Formula, Space group, Method, Remark, Result
tetragonal HfTa2Ge2, No. 127, DFT-r2SCAN, -, volume of the conventional unit cell (Z = 2) 170.8 Å³
triclinic TaNb3Mo, No. 2, DFT-r2SCAN, -, unit-cell volume (10 atoms) 175.0 Å³
triclinic C6H2Ga2Cl2O4, No. 2, r2SCAN+D3(BJ), -, conventional cell volume (Z = 1) 205.7 Å³
SbAs, Fm-3m, DFT-PBE, -, unit-cell volume 200.2 Å³; number of formula units Z 4; volume per atom 25.02 Å³
LiCuP2N4, C2221, DFT-r2SCAN, -, volume of the conventional unit cell (32 atoms) 309.1 Å³
rhombohedral NiSnO3, No. 148, DFT-PBEsol, -, "cell volume (hexagonal axes, Z = 6) 330.7 Å³"
monoclinic CuB2O4, No. 15, PET-OMat-S (machine-learned potential), not the ground state, cell volume 232.1 Å³; number of formula units Z 4; volume per atom 8.289 Å³
alpha-CsSnBr3, -, r2SCAN+rVV10, -, unit cell volume 192.3 Å³; number of atoms in the cell 5
monoclinic Li8O(BO3)2, No. 15, DFT-r2SCAN, -, unit cell volume 573.9 Å³; number of formula units Z 4
triclinic AuSnF6, No. 2, r2SCAN+rVV10, -, cell volume V (Z = 1) 114.2 Å³
hexagonal Cr6CoCu, No. 187, DFT-PBE, -, unit cell volume 92.75 Å³; number of atoms in the cell 8; volume per atom 11.59 Å³
trigonal ZrOS, No. 156, rev-vdW-DF2, -, unit-cell volume (Z = 1) 51.30 Å³